With DFT-PBEsol, we obtain for AgCaAs (space group P-62m) a cell volume V (Z = 3) of 185.8 Å³. With AM05, we obtain for SnHgCu2Te2Se2 (space group Fmm2) a unit cell volume (32 atoms) of 866.5 Å³. With DFT-PBEsol, we obtain for Cu4Ni2Y (space group I4/mmm) a unit-cell volume (Z = 2) of 183.2 Å³. With DFT-r2SCAN, we obtain for Sn2Ti6N (space group P-3m1) a volume of the conventional unit cell (9 atoms) of 145.4 Å³. Calculations on In2BrI (space group Amm2) with rev-vdW-DF2 yield a unit cell volume of 278.4 Å³, a number of atoms in the cell of 8 and a volume per atom of 34.80 Å³. Calculations on Cu2BaO2 (space group I4_1/amd) with LDA+U yield a unit cell volume of 311.4 Å³ and a number of formula units Z of 4. With DFT-PBEsol, we obtain for SnTiSr2O6 (space group P4/mmm) a unit cell volume (10 atoms) of 126.1 Å³ and a volume per atom of 12.61 Å³. With DFT-PBE, we obtain for TaMo2N3 (space group P-6m2) a unit cell volume of 62.28 Å³, a number of atoms in the cell of 6 and a volume per atom of 10.38 Å³. Calculations on SrSe2 (space group C2/c) with r2SCAN-L yield a volume of the unit cell of 351.9 Å³, a number of formula units Z of 4 and a volume per atom of 29.32 Å³. Calculations on AlIn3N4 (space group Pm) with DFT-PBEsol yield a conventional cell volume (8 atoms) of 112.8 Å³. With DFT-r2SCAN, we obtain for HgCdTe2 (space group I-42d) a volume of the unit cell of 565.9 Å³, a number of formula units Z of 4 and a volume per atom of 35.37 Å³. With DFT-PBEsol, we obtain for TeSe3 (space group Cmmm) a unit-cell volume (Z = 2) of 190.3 Å³.